At the DFT (r2SCAN) level, MgPd<sub>2</sub>Al<sub>2</sub> (space group P-3m1) shows a plasma energy ħω_p of 6.68 eV, a Fermi velocity v<sub>F</sub> (rms) of 9.19 ×10⁵ m/s, a figure of merit ρ<sub>0λ</sub> of 10.5 ×10⁻¹⁶ Ω m², a lowest plasma frequency ω<sub>p</sub> of 6.67 eV, a maximum plasma frequency of 6.69 eV and a resistivity–mean free path product along the best axis of 10.4 ×10⁻¹⁶ Ω m².
At the DFT (r2SCAN) level, Fe<sub>5</sub>Rh<sub>3</sub> (space group Cmmm) shows a modulus of rigidity of 105 GPa, a Young modulus of 271 GPa, a Poisson ratio of 0.28, a density of 9.37 g/cm^3, a bulk modulus of 210 GPa and an A^U of 0.20.
According to r2SCAN+U, ScZrV2O6 (space group P1) has a V a-axis RMS displacement at 298 K of 0.062 angstrom, a root mean square displacement (RMSD) of V along the crystallographic b axis at 298 K of 0.061 angstrom, a r.m.s. amplitude of thermal vibration of V along the c-axis at T = 298 K of 0.062 angstrom, an O a-axis RMS displacement at 298 K of 0.071 angstrom, a root mean square displacement (RMSD) of O along the crystallographic b axis at 298 K of 0.071 angstrom and a r.m.s. amplitude of thermal vibration of O along the c-axis at T = 298 K of 0.073 angstrom.
At the hybrid DFT (HSE06) level, S on Hg's site in Mg4HgS5 (space group R3m) (remark: further charges may be stable) shows a double donor level (2+/+) above E<sub>v</sub> of 0.25 eV, a double donor level (2+/+) below E<sub>c</sub> of 2.04 eV, a donor level (+/0) above E<sub>v</sub> of 0.65 eV, a donor level (+/0) below E<sub>c</sub> of 1.64 eV, a transition level (0/2−) above E<sub>v</sub> of 1.52 eV and a transition level (0/2−) below E<sub>c</sub> of 0.77 eV.
According to rSCAN, Mg<sub>2</sub>Al<sub>2</sub>S<sub>3</sub>Te<sub>2</sub> (space group P-3m1) (remark: doubtful: it includes the strain energy of another functional's geometry) has a heat of formation of -1.18 eV/atom.
At the DD-r2SCANH with spin-orbit coupling level, In<sub>2</sub>ZrSe<sub>3</sub> (space group P2<sub>1</sub>/m) shows a lowest direct band-to-band transition energy minus band gap in DD-r2SCANH of 0.05 eV.
According to r2SCAN+rVV10, Y<sub>5</sub>BiSb<sub>4</sub> (space group Immm) has a CIE L* of 69, a color coordinate a* of 0.00, a CIE b* of 0.00 and a C* (CIELAB color) of 1.
According to PBE0, SrSeO<sub>4</sub> (strontium selenate) (space group P2<sub>1</sub>/c) (based on the r2SCAN crystal structure) has a theoretical direct gap E<sub>g</sub>^dir of 6.74 eV.
According to r2SCAN+rVV10 with HSE06 band edges, I on Se's site in CsAs2Se3 (space group Pnma) (site 4c at 0.09 0.25 0.59, in the growth that favours it most) has a formation energy with the Fermi level at midgap of 1.09 eV.
At the hybrid DFT (HSE06) level, N on S's site in chalcopyrite AgGaS2 (space group I-42d) shows an emission FWHM at 300 K for electron capture in charge state 0 of 0.32 eV.
At the DFT (r2SCAN) level, Pd<sub>4</sub>AuSn (space group C2/m) shows an ε<sub>2</sub> at 3 eV excluding the intraband (Drude) term of 9.7 and an ε<sub>2</sub> at 5 eV excluding the intraband (Drude) term of 5.9.
At the r2SCAN+rVV10 level, Cs<sub>2</sub>SrSnCl<sub>6</sub> (space group Fm-3m) shows a closest Sn–Cl contact distance of 2.78 angstrom, a closest Sr–Cl contact distance of 2.81 angstrom and a closest Cs–Cl contact distance of 3.95 angstrom.
At the DFT (r2SCAN) level, CaRuFeGe<sub>2</sub> (space group I-4m2) shows a N(E) within ~0.2 eV of E<sub>F</sub> of 0.382 states/eV per atom, a spin polarization around the Fermi energy of -6.11 % and a maximum site-projected spin moment of 2.632 μB.
According to BEEF-vdW, antiperovskite Yb<sub>3</sub>AlC (at the lattice parameters of Yb<sub>3</sub>InC) has a N(E) within ~0.2 eV of E<sub>F</sub> of 1.644 states/eV per atom.
According to r2SCAN+rVV10 shifted to the HSE06 gap, CsNaCdSe<sub>2</sub> (space group I-4m2) has a long-wavelength refractive index of 2.21, a high-frequency dielectric constant of 4.89, a refractive index at a wavelength of 589 nm of 2.41, a zero-frequency electronic birefringence Δn(0) of 0.020, a birefringence at 589 nm of 0.018 and a photon energy at which the direct absorption coefficient reaches 1 μm⁻¹ of 2.34 eV.
According to DFT (r2SCAN), ScTi<sub>2</sub>SnC (space group P4/mmm) has a density of states at the Fermi energy of 0.60 per eV per atom.
At the r2SCAN with HSE06 band edges level, a vacancy on the As sublattice in tilasite (CaMg(AsO<sub>4</sub>)F) (defect formation energy minimized over growth conditions) shows a formation energy in the -3 charge state with the Fermi level at the valence band maximum of 18.16 eV, a formation energy in the -4 charge state with the Fermi level at the valence band maximum of 23.33 eV and a formation energy in the -5 charge state with the Fermi level at the valence band maximum of 28.97 eV.
At the DFT (r2SCAN) level, Ni<sub>4</sub>PdPt (space group F-43m) shows a magnetic moment at the Ni site of 0.78 μB, a magnetic moment at the Pd site of 0.15 μB and a magnetic moment at the Pt site of 0.25 μB.
At the DFT (r2SCAN) level, epsilon-magnesium hydroxyphosphate shows an elastic tensor component C<sub>44</sub> of 58.4 GPa, an elastic tensor component C<sub>55</sub> of 71.9 GPa and an elastic tensor component C<sub>66</sub> of 62.8 GPa.
According to DFT (r2SCAN), Na<sub>3</sub>UPu<sub>2</sub>S<sub>6</sub> (space group C2/m) has a heat of formation of -1.89 eV/atom.
At the DFT (r2SCAN) level, Sc<sub>4</sub>N<sub>3</sub> (space group I4/mmm) shows a heat of formation of -1.86 eV/atom.
According to DFT-PBEsol, Yb<sub>2</sub>Ni<sub>12</sub>P<sub>7</sub> (space group P-6) has a heat of formation of -0.83 eV/atom.
At the DFT (r2SCAN) level, Fe<sub>4</sub>CoSiB<sub>2</sub> (space group I4/mcm) shows an electric field gradient (EFG) V<sub>zz</sub> at iron nuclei of -2.25 ×10²¹ V/m², a η<sub>Q</sub>(Fe) of 0.39, an electric field gradient (EFG) V<sub>zz</sub> at cobalt nuclei of 4.59 ×10²¹ V/m², a η<sub>Q</sub>(Co) of 0.00, an absolute value of the nuclear quadrupole coupling constant of cobalt of 46.6 MHz and a highest ν<sub>NQR</sub>(Co) of 9.98 MHz.
At the DFT (r2SCAN) level, the Sc<sub>3</sub>In (100) surface (space group Pm-3m) (ScIn-terminated, with 2 Sc beneath) shows a workfunction of 3.44 eV.